Calculated properties

CuPt-ordered Ga0.5Al0.5As (R3m) (+1.5% biaxial strain parallel to (0001), zero out-of-plane strain) was studied in SevenNet-0 (machine-learned potential), where its E_strain equals 4.822 meV per atom and its mean in-plane stress (negative in compression) equals 2.090 GPa. trigonal In5GaP5As (P3m1) ((11-20) plane strained biaxially by -2%) was studied in r2SCAN+SOC, where its E_strain equals 8.855 meV per atom and its mean in-plane stress (negative in compression) equals -2.832 GPa. beta-tridymite SiO2 (P63/mmc) (+0.75% shear strain between [11-20] and [0001]) was studied in r2SCAN, where its E_strain equals 0.189 meV per atom and its tangential stress equals 0.370 GPa. Within EAM (force field), tetragonal Ta2Co (I4/mcm) ((001) plane strained biaxially by -1%) is found to have an E_strain of 2.376 meV per atom and a mean in-plane stress (negative in compression) of -2.433 GPa. C13H11Br2N2Sb (Cm) (-1% biaxial strain in the (001) plane) was studied in PET-MAD-S 1.6 (machine-learned potential), where its E_strain equals 0.100 meV per atom and its mean in-plane stress (negative in compression) equals -0.117 GPa. triclinic ordered BaTeSe0.5S0.5 (P1) (+2.4% biaxial strain parallel to (001), zero out-of-plane strain) was studied in PBEsol, where its E_strain equals 9.995 meV per atom and its mean in-plane stress (negative in compression) equals 1.750 GPa. trigonal InGa2TeSe2 (P3m1) ((0001) plane strained biaxially by +2.4%) was studied in rVV10, where its E_strain equals 7.714 meV per atom and its mean in-plane stress (negative in compression) equals 1.694 GPa. Within PET-OMat-S (machine-learned potential), cubic Li3Ga (Fm-3m) ((110) plane strained biaxially by -2.4%) is found to have an E_strain of 3.932 meV per atom and a mean in-plane stress (negative in compression) of -1.726 GPa. Within PET-OMat-S (machine-learned potential), rhombohedral Ru2RhNi2Ga5 (R-3m) (+1% uniaxial deformation along [0001]) is found to have an E_strain of 0.748 meV per atom and a longitudinal stress in uniaxial tension (+) or compression (−) of 1.764 GPa. Within MACE-MPA-0 (machine-learned potential), monoclinic LaY3Ge2Mo2O16 (C2) ((010) plane strained biaxially by -1.5%) is found to have an E_strain of 5.094 meV per atom and a mean in-plane stress (negative in compression) of -4.342 GPa. tetragonal SrCu2O2 (I4_1/amd) (+2.25% axial strain along [110] at fixed cross-section) was studied in rigid-ion Morse (force field) (remark: doubtful: it relaxed to a cell whose proportions differ from the given one's by over 8%), where its E_strain equals 1.542 meV per atom and its longitudinal stress in uniaxial tension (+) or compression (−) equals 1.585 GPa. Within PBEsol, Cd3SnSe4 (I-42m) (+2% uniaxial strain along [100]) is found to have an E_strain of 0.640 meV per atom and a longitudinal stress in uniaxial tension (+) or compression (−) of 0.351 GPa. tetragonal Sr2ZnTe2F2 (P-4m2) ((100) plane strained biaxially by +1.2%) was studied in PBEsol, where its E_strain equals 2.064 meV per atom and its mean in-plane stress (negative in compression) equals 1.166 GPa. InVO4-III ((100) plane strained biaxially by -0.75%) was studied in PET-MAD-S 1.6+D3(BJ) (machine-learned potential), where its E_strain equals 0.612 meV per atom and its mean in-plane stress (negative in compression) equals -0.954 GPa. Within r2SCAN, Sc3CuO6 (P-1) (+3% biaxial strain in the (010) plane, other dimensions held) is found to have an E_strain of 23.53 meV per atom and a mean in-plane stress (negative in compression) of 10.85 GPa. half-Heusler TaRhSn ((001) plane strained biaxially by +4.5%) was studied in PBEsol, where its E_strain equals 61.38 meV per atom and its mean in-plane stress (negative in compression) equals 11.13 GPa. Within SevenNet-0 (machine-learned potential), magnetite (Fe3O4) (Fd-3m) (-3% uniaxial deformation along [001]) is found to have an E_strain of 2.460 meV per atom and a longitudinal stress in uniaxial tension (+) or compression (−) of -2.268 GPa. Within PBEsol, orthorhombic B4PAsSb2 (Amm2) ((010) plane strained biaxially by -0.75%) is found to have an E_strain of 1.733 meV per atom and a mean in-plane stress (negative in compression) of -2.420 GPa. tetragonal LiYS2 (I4_1/amd) ((001) plane strained biaxially by -0.8%) was studied in PBEsol, where its E_strain equals 1.453 meV per atom and its mean in-plane stress (negative in compression) equals -1.497 GPa. Within Stillinger-Weber (force field), rhombohedral Hg2Zn4S5Se (R3m) ((0001) plane strained biaxially by -1%) is found to have an E_strain of 1.820 meV per atom and a mean in-plane stress (negative in compression) of -1.296 GPa. Within PET-OMat-S (machine-learned potential), rhombohedral Na2CrO4 (R-3) ((0001) plane strained biaxially by +0.5%) is found to have an E_strain of 0.085 meV per atom and a mean in-plane stress (negative in compression) of 0.176 GPa. orthorhombic ordered Sc0.2In0.6Al0.2N (Imm2) (+3% biaxial strain parallel to (001), zero out-of-plane strain) was studied in r2SCAN+SOC, where its E_strain equals 24.52 meV per atom and its mean in-plane stress (negative in compression) equals 8.747 GPa. Within MACE-MPA-0 (machine-learned potential), tetragonal ordered ZnSn0.5Si0.5N2 (I-4) ((001) plane strained biaxially by -1%) is found to have an E_strain of 1.439 meV per atom and a mean in-plane stress (negative in compression) of -1.891 GPa. rhombohedral NiSnO3 (R-3) (-2.25% uniaxial deformation along [11-20]) was studied in rigid-ion Morse (force field), where its E_strain equals 3.997 meV per atom and its longitudinal stress in uniaxial tension (+) or compression (−) equals -5.041 GPa. ZnCdGa4O8 (C2/m) (+1.2% shear strain between [001] and [010]) was studied in GFN1-xTB (tight binding), where its E_strain equals 0.110 meV per atom and its tangential stress equals 0.256 GPa. Within PBEsol, orthorhombic NaBF4 (-1.2% uniaxial deformation along [001]) is found to have an E_strain of 0.633 meV per atom and a longitudinal stress in uniaxial tension (+) or compression (−) of -0.794 GPa. WN2 (P-6m2) (+2.4% biaxial strain in the (10-10) plane) was studied in WC, where its E_strain equals 28.23 meV per atom and its mean in-plane stress (negative in compression) equals 19.27 GPa. Within PET-OMAD-S (machine-learned potential), Hf2VMo2 (R-3m) (+3.6% uniaxial strain along [11-20]) is found to have an E_strain of 5.668 meV per atom and a longitudinal stress in uniaxial tension (+) or compression (−) of 3.301 GPa. Within r2SCAN+SOC, Sr3V2O8 (R-3m) (+3% biaxial strain in the (10-10) plane) is found to have an E_strain of 12.40 meV per atom and a mean in-plane stress (negative in compression) of 4.336 GPa. tetragonal NbAs (I4_1md) (+2% biaxial strain parallel to (110), zero out-of-plane strain) was studied in PBEsol, where its E_strain equals 17.11 meV per atom and its mean in-plane stress (negative in compression) equals 7.759 GPa. Ba3Sr4O7 (Immm) (-1.2% uniaxial strain along [001]) was studied in optB88-vdW, where its E_strain equals 1.082 meV per atom and its longitudinal stress in uniaxial tension (+) or compression (−) equals -1.481 GPa. Within PBEsol, triclinic BeCdGeS3O (P1) ((010) plane strained biaxially by -2%) is found to have an E_strain of 5.100 meV per atom and a mean in-plane stress (negative in compression) of -2.255 GPa.